Computed values

Crystal & Symmetry & Functional & Result \\
\hline
monoclinic MoI$_{3}$ & P2$_{1}$/m & r²SCAN+U+rVV10 & unit cell volume 1805 Å³; number of atoms in the cell 48; volume per atom 37.61 Å³ \\
cubic Ba$_{3}$SnS$_{4}$ & Pm$\bar{3}$m & r2SCAN meta-GGA & unit cell volume 249.7 Å³; number of atoms in the cell 8 \\
monoclinic Sr$_{2}$Y$_{2}$Au$_{2}$Se$_{3}$S$_{3}$ & Pm & HSE06 hybrid DFT & unit cell volume 301.5 Å³; number of formula units Z 1 \\
orthorhombic ScTiNi & Pnma & HSE06 hybrid DFT & volume of the unit cell 200.7 Å³; number of formula units Z 4; volume per atom 16.73 Å³ \\
tetragonal Cu$_{3}$NbO$_{4}$ & I$\bar{4}$2m & r²SCAN+U & volume of the conventional unit cell (16 atoms) 202.2 Å³ \\
monoclinic LiAl$_{2}$Te$_{3}$I & Cm & r²SCAN+rVV10 & volume of the unit cell 452.8 Å³; number of formula units Z 2 \\
monoclinic K$_{3}$SrPu$_{2}$O$_{9}$ & Cm & r²SCAN+U & cell volume V (30 atoms) 487.8 Å³ \\
orthorhombic CuC$_{2}$As$_{3}$ & Cmcm & r²SCAN+D3(BJ) & conventional cell volume 373.7 Å³; number of formula units Z 4 \\